{"formula": "barium iron oxide Ba3Fe2O8", "sg": "C2/m, monoclinic", "xc": "r²SCAN+U", "bulk over shear modulus": 2.65, "longitudinal sound speed [km/s]": 4.61, "transverse sound speed [km/s]": 2.31, "mean sound speed [km/s]": 2.59, "Debye temperature [K]": 308, "minimum lattice thermal conductivity [W/(m K)]": 0.82}
{"formula": "Sc4Rh2AuCu", "sg": "R-3m", "xc": "HSE06", "calculated band gap [eV]": 0.00}
{"formula": "Mg-Zr-Ru-Sn compound MgZrRuSn", "sg": "F-43m, cubic", "xc": "r2SCAN", "bulk over shear modulus": 2.74, "longitudinal sound speed [km/s]": 5.11, "transverse sound speed [km/s]": 2.53, "mean sound speed [km/s]": 2.84, "Debye temperature [K]": 324, "minimum lattice thermal conductivity [W/(m K)]": 0.83}
{"formula": "CaGa", "sg": "Pnma", "xc": "r2SCAN", "interband ε2 (0.5 eV)": 54, "interband ε2 (0.75 eV)": 26, "interband ε2 (1 eV)": 23, "interband ε2 (1.25 eV)": 20, "interband ε2 (1.5 eV)": 20, "interband ε2 (2 eV)": 13}
{"formula": "PaLiAt6", "sg": "C2, monoclinic", "xc": "r²SCAN+rVV10", "field gradient Vzz (Li) [×10²¹ V/m²]": -0.054, "field gradient's asymmetry (Li)": 0.95, "quadrupole coupling size (Li) [MHz]": 0.052, "highest NQR line (Li) [MHz]": 0.030, "field gradient Vzz (Pa) [×10²¹ V/m²]": -1.22, "field gradient's asymmetry (Pa)": 0.70}
{"formula": "B19 WIr", "sg": "Pmma", "case": "(001) surface, ending in Ir over W", "xc": "r2SCAN", "tensile surface stress averaged over directions [N/m]": 3.7}
{"formula": "C10H12N4O5", "sg": "P-1, triclinic", "xc": "r²SCAN+rVV10", "hole mass (at 3° from [1−10]) [m_e]": 6.4, "hole mass (at 20° from c) [m_e]": 38, "hole mass (at 10° from [111]) [m_e]": 47}
{"formula": "Cs3SrMn2Br9", "sg": "P-3m1", "xc": "HSE06", "sizes of the largest moments within atomic spheres (Mn) [μB]": 4.54}
{"formula": "BeGeN2", "sg": "Pna21, orthorhombic", "case": "native nitrogen interstitial (N_i), in equilibrium with the phases into which the crystal would decompose", "xc": "r²SCAN with HSE06 band edges", "formation energy with Fermi level at valence band top (charge +3) [eV]": 3.88, "formation energy with Fermi level at valence band top (charge +2) [eV]": 3.73, "formation energy with Fermi level at valence band top (charge +1) [eV]": 4.24, "formation energy with Fermi level at valence band top (charge 0) [eV]": 6.14, "formation energy with Fermi level at valence band top (charge -1) [eV]": 8.85, "formation energy with Fermi level at valence band top (charge -2) [eV]": 14.38}
{"formula": "calcium nickel ruthenium arsenide CaNiRuAs2", "sg": "I-4m2, tetragonal", "xc": "r2SCAN", "plasma frequency [eV]": 3.47, "rms Fermi velocity [×10⁵ m/s]": 3.86, "resistivity times mean free path [×10⁻¹⁶ Ω m²]": 17.5, "lowest plasma frequency [eV]": 3.02, "highest plasma frequency [eV]": 3.68, "resistivity times mean free path along best axis [×10⁻¹⁶ Ω m²]": 15.4}
{"formula": "C30H16CuN6O2", "sg": "P-1", "xc": "HSE06", "calculated band gap [eV]": 0.52}
{"formula": "ZrNa2Ge2O7", "sg": "P-1, triclinic", "xc": "r2SCAN", "electron mass (at 18° from the normal to the ab plane) [m_e]": 0.46, "electron mass (at 16° from a) [m_e]": 0.50, "electron mass (at 19° from b) [m_e]": 0.55}